Simulation summary

Within r2SCAN+D3(BJ), Y2Rh2In (Immm) is found to have a volume of the unit cell of 209.3 Å³ and a number of formula units Z of 2. Ge3HfO8 (C2/m) was studied in SevenNet-l3i5+D3(BJ) (machine-learned potential), where its volume of the unit cell equals 247.1 Å³ and its number of formula units Z equals 2. Mg6S4SeTe (P3m1) was studied in MACE-MPA-0 (machine-learned potential), where its volume of the unit cell (12 atoms) equals 307.8 Å³. Within r2SCANh, the calcium beryllium oxide CaBe4O5 (C2) is found to have a volume of the unit cell of 547.2 Å³, a number of atoms in the cell of 60 and a volume per atom of 9.120 Å³. the yttrium zinc nickel germanide YZnNiGe2 (F222) was studied in DFT-PBEsol, where its volume of the unit cell equals 327.9 Å³ and its number of atoms in the cell equals 20. Within r2SCAN+rVV10, Nb2O5 (Pmmn) is found to have a volume of the unit cell (Z = 2) of 195.0 Å³. Within PET-OMat-S (machine-learned potential), the cadmium mercury sulfide Cd2HgS3 (I-4m2) is found to have a volume of the unit cell (Z = 2) of 317.0 Å³ and a volume per atom of 26.42 Å³. CSi4 (Imm2) was studied in GFN1-xTB (tight binding), where its volume of the unit cell (20 atoms) equals 339.7 Å³.